- Ni2RhFe (P3m1): GGA-PBEsol (remark: another spin order may be lower) net moment per formula unit 4.55 μB
- Nb3TiC4 (Cmmm): DFT-LDA net moment per formula unit 0.00 μB
- WSn2O4 (Pnc2): r²SCAN+rVV10 net moment per formula unit 0.00 μB
- ScSeS (P-1): r2SCAN meta-GGA net moment per formula unit 0.00 μB